## orthorhombic WVO5 (space group Amm2)
optB86b-vdW+SOC results
remark: another spin order may be lower
net magnetic moment: 0.85 μB per formula unit

## rhombohedral Ra3AcB3O9 (space group R-3)
r2SCAN meta-GGA results
magnetic moment: 0.00 μB per formula unit

## trigonal calcium borohydride (space group P3_121)
HSE06 hybrid DFT results
total magnetization: 0.00 μB per formula unit

## tetragonal AlMn8Si7N16 (space group I-4)
r2SCAN meta-GGA results
magnetic moment per formula unit: 0.23 μB

## cubic Mn2ZnTe4 (space group Fd-3m)
DFT (PBEsol) results
total spin moment per formula unit: 7.82 μB

## Heusler InTiNi2
r2SCAN meta-GGA results
total magnetic moment per formula unit: 0.00 μB

## hexagonal AuSc6Sb2 (space group P-62m)
r2SCAN meta-GGA results
magnetic moment per formula unit: 5.37 μB

## trigonal NiAgRbF6 (space group P312)
r²SCAN+U results
magnetic moment per formula unit: 0.00 μB

## tetragonal Pd8Cr (space group I4/mmm)
MS-B86bl results
remark: other calculations of this phase find no net moment
magnetic moment: 2.41 μB per formula unit

## IrTe2 (space group C2/m)
r²SCAN+rVV10 results
magnetic moment: 0.00 μB/formula unit

## BaTiN2 (space group Cmce)
r2SCAN meta-GGA results
total spin moment: 0.00 μB per formula unit

## monoclinic potassium metaphosphate (space group P2_1/c)
r2SCAN meta-GGA results
magnetic moment: 0.00 μB per formula unit

## hexagonal CdYbSi (space group P6_3/mmc)
r2SCAN meta-GGA results
net moment per formula unit: 0.00 μB

## Bi2GeTe4 (space group R3m)
HSE06+D3 results
total spin moment per formula unit: 0.00 μB

## trigonal Co5Fe (space group P-3m1)
r2SCAN meta-GGA results
magnetic moment: 12.38 μB per formula unit

## monoclinic MoMgLiN3 (space group Cc)
r2SCAN meta-GGA results
total magnetic moment: 0.00 μB per formula unit

## Co8Pt3 (space group C2/m)
r2SCAN meta-GGA results
magnetic moment: 16.43 μB per formula unit

## InNaGe2O6 pyroxene
r2SCAN meta-GGA results
net moment per formula unit: 0.00 μB

## monoclinic Sn12Au11ReMg6Sc6 (space group Pm)
r2SCAN meta-GGA results
net moment per formula unit: 0.00 μB

## trigonal In2NaS3 (space group P-3m1)
r2SCAN meta-GGA results
net moment per formula unit: 0.00 μB

## KBa3Ag4 (space group Pmm2)
r²SCAN+rVV10 results
net magnetic moment: 0.00 μB per formula unit

## monoclinic NpInRb2Br6 (space group P2_1/c)
r²SCAN+rVV10 results
net moment per formula unit: 4.0 μB

## HfTiSb (space group Pnma)
r2SCAN meta-GGA results
net magnetic moment: 0.00 μB/formula unit

## K2NiF4-type Ba2RuO4 (space group I4/mmm)
DFT (PBE) results
net moment: 1.49 μB/formula unit

## ScInF6 (space group P-31c)
DFT (PBE) results
magnetic moment per formula unit: 0.00 μB

## tetragonal NiGe2O6 (space group P4_2/mnm)
r2SCAN meta-GGA results
total magnetic moment: 0.00 μB per formula unit

## CrFe4Rh5 (space group P4/mmm)
r2SCAN meta-GGA results
total spin moment: 21.24 μB/formula unit

## cubic CaBa2F6 (space group Fm-3m)
HSE06 hybrid DFT results
total spin moment: 0.00 μB per formula unit

## rhombohedral Zn3Ba2Se (space group R-3m)
r²SCAN+rVV10 results
total magnetic moment: 0.00 μB/formula unit

## trigonal AuBa2SbO3 (space group P3m1)
r²SCAN+rVV10 results
magnetic moment per formula unit: 0.00 μB

## monoclinic Hf3InS6 (space group Cm)
r²SCAN+rVV10 results
total magnetic moment: 0.00 μB per formula unit

## Cr5B2As (space group I4/mcm)
r2SCAN meta-GGA results
total magnetic moment: 0.00 μB/formula unit